First-principles data

We ran DFT (r2SCAN) on ilmenite-type ZnSnO3 [R-3] and found that its band gap's slope at 300 K (by vibrations at a fixed lattice) is -0.57 meV/K, its band gap's zero point shift (by vibrations at a fixed lattice) is -383 meV and its band gap's shift at 300 K (by vibrations at a fixed lattice) is -474 meV.